Computed values

| crystal | space group | case | functional | remark | net μ_spin per cell [Bohr magnetons] | largest local magnetic moment (spin contribution) [Bohr magnetons] |
|---|---|---|---|---|---|---|
| TlAgNa2Cl6 | #146 | Pb dopant on a Tl site (Pb_Tl), 1/4 substitution | MVS | doubtful | 0.113 | 0.002 |